Simulation summary

Q: What does r2SCAN+U give for KSrMnO4 (P212121)?
A: The magnetic moment is 2.00 μB/formula unit.

Q: What does r²SCAN give for Ni3Ga2Ge (P-62m)?
A: The magnetic moment is 0.00 μB per formula unit.

Q: What does HSEsol give for BaMgF4 (Cmc2_1, no. 36)?
A: The net magnetic moment is 0.00 μB per formula unit.

Q: What does r²SCAN give for AlCoIrNi (Pmmm, no. 47) (remark: another spin order may be lower)?
A: The net magnetic moment is 2.30 μB/formula unit.

Task: estimate the HSE result for LiGaO2 (Cm).
Answer: total spin moment 0.00 μB/formula unit

Task: estimate the r²SCAN result for PuSi (F-43m, no. 216) (remark: not the ground state).
Answer: net magnetic moment 5.00 μB/formula unit

Q: What does r²SCAN give for Pr2NiAs2 (P63/mmc) (remark: 4f moments left out)?
A: The magnetic moment is 0.00 μB/formula unit.

Task: estimate the r2SCAN+rVV10 result for P4S5 (P21/m).
Answer: total magnetic moment 0.00 μB per formula unit

Task: estimate the GGA-PBEsol result for Co4Cu3Al7 (P3m1, no. 156) (remark: another spin order may be lower).
Answer: net magnetic moment 2.94 μB/formula unit

Task: estimate the r2SCAN+U result for Mg2InMoO6 (P1, no. 1).
Answer: total magnetic moment per formula unit 1.0 μB

Q: What does r²SCAN give for Ru2O3F3 (R-3)?
A: The total magnetic moment is 0.00 μB per formula unit.

Task: estimate the PBEsol+SOC result for MnN (I4/mmm, no. 139).
Answer: magnetic moment per formula unit 0.00 μB

Task: estimate the r2SCAN+rVV10 result for Hg3Cd4O6(OH)Cl (P2/m, no. 10).
Answer: total magnetic moment per formula unit 0.00 μB

Task: estimate the r²SCAN result for Sc2MoO5 (P4_2/m, no. 84).
Answer: total magnetic moment 0.00 μB/formula unit

Task: estimate the GGA-PBEsol result for Er2CH2 (I-4m2, no. 119) (remark: another spin order may be lower).
Answer: net magnetisation per formula unit 5.82 μB

Task: estimate the HSE result for CaIrFeGe2 (I-4m2) (remark: other calculations of this phase find no net moment).
Answer: total spin moment per formula unit 2.11 μB